* RaLaFe2O5 (P4/mmm): r²SCAN+U total magnetization per formula unit 0.00 μ_B
* Mg2In12Sn10PTe23 (Imm2): r²SCAN+rVV10 magnetic moment 0.00 μB per formula unit
* CuCdAlS3 (Cm): HSE magnetic moment 0.00 μB/formula unit
* Na2BiAs (P21/c): r²SCAN+rVV10 magnetic moment 0.00 μB/formula unit
* Ca2Co15Ni2 (R-3m): GGA-PBE magnetic moment 25.26 μB per formula unit
* UTa3C2N2 (P-6m2): r²SCAN net magnetic moment 0.00 μB/formula unit
* KSrCuWO6 (F-43m): r²SCAN net magnetic moment 0.00 μB/formula unit
* Sr2SeS (R-3m): r²SCAN net moment per formula unit 0.00 μB
* rock-salt SrO (Fm-3m): r²SCAN magnetic moment per formula unit 0.00 μB
* Li2RuCdSn (R3m): r²SCAN+rVV10 total magnetic moment 0.00 μB/formula unit
* Ti3Co3NiPtAl2 (Cm): GGA-PBEsol (remark: another spin order may be lower) total magnetic moment per formula unit 0.83 μB
* Li4(BH4)(NH2)3 (I213): r²SCAN magnetic moment per formula unit 0.00 μB
* Co5Al4Ge (P4/mmm): r²SCAN (remark: the magnetic order is undecided) total magnetization per formula unit 0.00 μ_B
* LaMn2SbBi (P3m1): RPBE total magnetic moment per formula unit 0.17 μB
* Mg4NiO5 (P63/mmc): r²SCAN+U total magnetic moment 0.00 μB per formula unit
* YInTe2 (R-3m): r²SCAN+rVV10 magnetic moment 0.00 μB per formula unit
* LaBC5 (Amm2): r²SCAN magnetic moment 0.00 μB per formula unit
* NaAc2FeS6 (Fm-3m): r²SCAN+rVV10 (remark: another spin order may be lower) total spin moment 2.96 μB/formula unit
* Ca4Y4Mn2Fe3Zr3O24 (Cc): r²SCAN total magnetic moment 0.00 μB/formula unit
* Ni2H(OH) (P-3m1): r²SCAN+rVV10 total magnetization per formula unit 0.00 μ_B
* Zr3Al (Pm-3m): BLYP M_tot 0.00 μB per formula unit
* Be9Si3N10 (Pm): r²SCAN+rVV10 magnetic moment 0.00 μB per formula unit
* Ru34AlO2 (P-3m1): r²SCAN magnetic moment per formula unit 0.00 μB
* Mn2Fe4Al3In3 (I4/mmm): GGA-PBEsol (remark: doubtful; another spin order may be lower) magnetic moment 11.73 μB/formula unit